{"formula": "AgBiW2O8", "sg": "I-4", "xc": "DFT (r2SCAN)", "unit cell volume [Å³]": 323.5, "number of atoms in the cell": 24, "volume per atom [Å³]": 13.48}
{"formula": "beta-Mg2Si", "xc": "WC", "cell volume V [Å³]": 253.4, "number of atoms in the cell": 12}
{"formula": "(C4H4N2)(I2)", "sg": "P-1", "xc": "r²SCAN+D4", "unit-cell volume (Z = 1) [Å³]": 203.5}
{"formula": "SrBa5O6", "sg": "C2/m", "xc": "DFT (r2SCAN)", "unit cell volume [Å³]": 494.2, "number of atoms in the cell": 24, "volume per atom [Å³]": 20.59}
{"formula": "AgMg3", "sg": "Pm-3n", "xc": "DFT (r2SCAN)", "volume of the unit cell (Z = 2) [Å³]": 161.3}
{"formula": "SnCuLi2", "sg": "F-43m", "xc": "DFT (r2SCAN)", "unit cell volume (16 atoms) [Å³]": 245.0, "volume per atom [Å³]": 15.31}
{"formula": "AgCNSe", "sg": "Pnnm", "xc": "DFT (PBEsol)", "unit cell volume [Å³]": 348.8, "number of formula units Z": 4}
{"formula": "MgY", "sg": "R-3m", "xc": "WC", "volume of the unit cell (hexagonal axes) [Å³]": 159.4, "number of formula units Z": 3}
{"formula": "GaZnHf2", "sg": "Amm2", "xc": "DFT (PBEsol)", "conventional cell volume (Z = 2) [Å³]": 142.8}
{"formula": "Nb2SbO7F", "sg": "Cmmm", "xc": "DFT (r2SCAN)", "unit cell volume (22 atoms) [Å³]": 264.1}
{"formula": "TaSc2C2N", "sg": "P-3m1", "xc": "revTPSS", "unit cell volume (6 atoms) [Å³]": 69.18}
{"formula": "Ta3B2", "sg": "P4/mbm", "xc": "DFT (r2SCAN)", "unit cell volume [Å³]": 125.7, "number of formula units Z": 2}
{"formula": "Al2SiTe", "sg": "I-42d", "xc": "r²SCAN+rVV10", "unit cell volume [Å³]": 419.5, "number of atoms in the cell": 16, "volume per atom [Å³]": 26.22}
{"formula": "CuAuVO5", "sg": "Cmme", "xc": "r²SCAN+U", "volume of the conventional unit cell [Å³]": 448.6, "number of formula units Z": 4}
{"formula": "Ti3Pb2O8", "sg": "C2/m", "xc": "DFT (r2SCAN)", "volume of the unit cell [Å³]": 361.0, "number of formula units Z": 2}
{"formula": "AuTi3", "sg": "P4/mmm", "xc": "DFT (r2SCAN)", "volume of the conventional unit cell [Å³]": 68.06, "number of atoms in the cell": 4}